First-principles data

tetragonal ordered Ge₀.₇₅Si₀.₂₅S₂ (space group #81) was studied in HSE06, where its N_v*K* for holes (HSE06) equals 1.2, its smallest principal hole effective mass (HSE06) equals 1.14 m_e, its maximum effective mass of holes over all directions with the HSE06 hybrid functional equals 1.43 m_e, its minimum same-k energy spacing between the topmost valence band and the next near the valence band maximum in HSE06 equals 0.05 eV, its assured N_v*K* for holes (HSE06) equals 1.0 and its assured valence-band density of states effective mass at the HSE06 level equals 0.91 m_e.
MgHg2Se2S (space group Cmc21) was studied in HSE06, where its N_v*K* for holes (HSE06) equals 0.9, its smallest principal hole effective mass (HSE06) equals 0.59 m_e, its maximum effective mass of holes over all directions with the HSE06 hybrid functional equals 1.54 m_e, its minimum same-k energy spacing between the topmost valence band and the next near the valence band maximum in HSE06 equals 0.04 eV, its assured N_v*K* for holes (HSE06) equals 0.9 and its assured valence-band density of states effective mass at the HSE06 level equals 0.85 m_e.
monoclinic TlIn₅S₈ (space group #8) was studied in HSE06, where its N_v*K* for holes (HSE06) equals 3.5, its smallest principal hole effective mass (HSE06) equals 0.76 m_e, its maximum effective mass of holes over all directions with the HSE06 hybrid functional equals 3.98 m_e, its minimum same-k energy spacing between the topmost valence band and the next near the valence band maximum in HSE06 equals 0.04 eV, its assured N_v*K* for holes (HSE06) equals 3.0 and its assured valence-band density of states effective mass at the HSE06 level equals 2.53 m_e.
inverse perovskite Sr₃GeO (space group #62) (carriers: both) was studied in HSE06, where its N_v*K* for holes (HSE06) equals 1.4, its assured N_v*K* for holes (HSE06) equals 1.4, its minimum same-k energy spacing between the topmost valence band and the next near the valence band maximum in HSE06 equals 0.02 eV and its HSE06 mean effective mass m* of the heavier charge carrier equals 0.30 m_e.